Computed values

Task: estimate the HSE06 result for Mg_Cu in hexagonal Y3CuSiS7 (P63) (remark: further charges may be stable).
Answer: (+/0) level relative to the valence band maximum 2.71 eV and (+/0) level's depth below the conduction band minimum 0.04 eV